First-principles data

We ran DFT (r2SCAN) on the (01-1) surface of LiMgInMo3O12 in P-1 (ending in 3 O over 2 O and LiMgInO) and found that its filled surface-state level above Ev is 0.13 eV and its average surface stress (fxx + fyy)/2 (positive in tension) is 0.9 N/m.